Simulation summary

formula, symmetry, system, functional, remark, result
orthorhombic LiBa5GaN3F5, No. 62, -, r²SCAN, -, minimum Ga–N interatomic distance 1.89 Å; minimum Li–F interatomic distance 1.95 Å; minimum Ba–N interatomic distance 2.68 Å
tetragonal HfSiO4, No. 141, N–Al complex (N_O–Al_Si), r²SCAN, the host may rearrange around Al_Si–N_O(+2), (3+/2+) CTL above the VBM 1.20 eV; (2+/1-) CTL above the VBM 1.32 eV
orthorhombic intermetallic TbNiAl2(001) surface, No. 63, Al termination above TbNi, r²SCAN, -, Δz of surface Al (positive away from the slab center) -0.12 Å
tetragonal KAg2PS4, No. 121, -, PET-OMat-S+D3(BJ) (machine-learned potential), -, formation enthalpy -0.58 eV per atom
a-Ta0.54Nb0.24Zr0.22O2.39, -, -, r²SCAN with HSE06's shift, a learned potential made the glass, theoretical Tauc band gap 4.530 eV; n (λ = 633 nm) 2.119
trigonal rubidium mercury manganese bromide Rb3HgMn2Br9, No. 164, -, r²SCAN+U+rVV10, -, absolute value of the spin moment μ_S at the Mn site (SOC included) 4.50 μ_B
tetragonal vanadium rhodium antimonide VRh6Sb, No. 123, -, r²SCAN, -, average Bader volume per V atom 9.0 Å³; average Bader volume per Rh atom 14.9 Å³; average Bader volume per Sb atom 15.6 Å³
trigonal BaHfN2O8, No. 164, -, SCAN, -, median energy of optical excitations 10.30 eV